Compound, Space group, System, Method, Remark, Result
melt-quenched amorphous (Al2O3)0.527(ZnO)0.275(SiO2)0.198, -, -, r²SCAN+rVV10, a learned potential made the glass, density 3.369 g cm⁻³; tensile modulus 130.172 GPa; average cation coordination 4.393; mean bond distance 1.814 Å; energy of formation -2.928 eV per atom
B2 PtAl, Pm-3m, -, SCAN, -, DOS within ~0.2 eV of EF 0.315 states/eV per atom; average electron speed at the Fermi level 9.805 10⁵ m/s
HfPt2S2Se4, P3m1, -, HSE06+D3, -, cell parameter a 3.661 Å; c-axis length 16.95 Å; density 8.006 g cm⁻³; avg. NN distance rNN 2.497 Å; minimum first-shell coordination distance d_min of Pt 2.415 Å; maximum distance from Pt to its first-shell neighbors 2.489 Å
SrCoNi, Imma, -, DFT (r2SCAN), -, absorption cross section per unit volume of a small sphere in water from 400 to 700 nm 20 μm²/μm³; absorption cross section per unit volume of a small sphere in water from 700 to 1350 nm 5.0 μm²/μm³
MgNi2Al3, P4/mmm, -, DFT (r2SCAN), -, unscreened plasma frequency 6.00 eV; Fermi velocity vF (rms) 7.37 ×10⁵ m/s; ρλ 10.4 ×10⁻¹⁶ Ω m²; smallest intraband plasma frequency 5.08 eV; ħω_p (max) 6.41 eV; figure of merit ρλ along the optimal transport axis 8.93 ×10⁻¹⁶ Ω m²
BaPd2Sn5, Immm, -, DFT (r2SCAN), -, reflectance at a wavelength of 450 nm 61 %; reflectance at a wavelength of 550 nm 66 %; reflectance at a wavelength of 633 nm 69 %; reflectance at a wavelength of 650 nm 69 %
Cs2AuHgCl, P4/nmm, -, r²SCAN+rVV10, -, per-atom electron population of the occupied Cl(3p) states 5.8; band center ε_3p − E_VBM of occupied Cl states -4.17 eV
Sr2Pb, Pnma, -, hybrid DFT (HSE06), -, calculated minimum direct band gap 0.26 eV; calculated band gap in the presence of spin-orbit coupling 0.10 eV
RuTiTaO6, P42nm, -1.5% biaxial strain in the (001) plane, DFT (PBEsol), -, net magnetic moment μ 0.11 Bohr magnetons per atom
NaCdPSe4, I-4, -, r²SCAN+rVV10 shifted to the HSE06 gap, -, no(589 nm) 2.41; refractive index along the c axis at 589 nm 2.26
Ag(111)/monoclinic tungsten trioxide-type WO3(−101) interface, -, -, r²SCAN+rVV10 with HSE06 band edges, -, barrier height ΦBn 0.05 eV
CsMgRhCl6, P312, -, DFT (PBEsol), -, elastic stiffness constant C33 26.69 GPa; elastic stiffness constant C44 6.52 GPa; Poisson's ratio (Voigt–Reuss–Hill average) 0.310; longitudinal wave speed cL in a polycrystal 3.227 km s⁻¹; isotropic aggregate VS 1.692 km s⁻¹; Debye temperature from elastic wave velocities 182.9 K
Y(HSO4)3·H2O, P-1, -, DFT (r2SCAN), -, per-atom electron population of the occupied O(2p) states 4.9; band center ε_2p − E_VBM of occupied O states -3.06 eV
Ti2NiGa3, Pmm2, -, DFT (r2SCAN), -, elastic stiffness C44 69.9 GPa; elastic stiffness C55 82.0 GPa; elastic stiffness C66 81.4 GPa
melt-quenched amorphous (MgO)0.494(SiO2)0.356(Al2O3)0.149, -, -, a learned potential, -, density 2.718 g cm⁻³; number of atoms per unit volume 81.172 atoms/nm³; mean coordination of the cations 4.414
SrS2, I4/mcm, H interstitial, r²SCAN with HSE06 band edges, -, no. of unpaired electrons for defect charge +1 0.00; no. of unpaired electrons for defect charge 0 1; no. of unpaired electrons for defect charge -1 0.00